Computed values

Ca3Cd2O5 (C2/m), interstitial H; the study of a defect in DD-RSH-CAM (with r2SCAN+rVV10's lattice and size correction); defect acceptor level above the VBM (DD-RSH-CAM) 4.21 eV; DD-RSH-CAM energy separation between the deepest defect level and the nearer of the VBM and CBM 0.02 eV; depth of the hydrogen interstitial donor level below the conduction band edge, from DD-RSH-CAM 0.02 eV; DD-RSH-CAM formation energy of H_i⁺ at the VBM referenced to H2 gas -1.88 eV